Rb₅Al₄F₁₇ [P4/mmm] by r²SCAN => magnetic moment per formula unit 0.00 μB
ScAsS [P4/nmm] by r²SCAN => net magnetic moment 0.00 μB per formula unit
NiInF₄ [Amm2] by r2SCAN+U => net magnetic moment 0.00 μB per formula unit
C₈H₄Cl₁₂CuN₆ [P1̄] by r2SCAN+rVV10 => net moment per formula unit 1.00 μB
NaAgMnTe₂ [P3m1] by r2SCAN+rVV10 => magnetic moment per formula unit 0.00 μB
RbHf₄Zr₂N₇ [R3̄m] by r²SCAN => net magnetic moment 0.00 μB per formula unit
AgHgSI [Pmma] by r2SCAN+rVV10 => net moment 0.00 μB/formula unit
Mg₄ZnO₅ [I4/mmm] by HSE06 => net magnetic moment 0.00 μB per formula unit
Sc7Sn [P-6m2] by PBE => net magnetic moment 0.5 μB per formula unit
HfZrVSe₆ [R3] by MS-B86bl (remark: another spin order may be lower) => net moment per formula unit 1.2 μB
MgRhSb [F-43m] by r2SCAN+rVV10 => total spin moment 0.00 μB per formula unit
MgLa2MoO6 [R-3] by PBE (remark: another spin order may be lower) => magnetic moment per formula unit 2.0 μB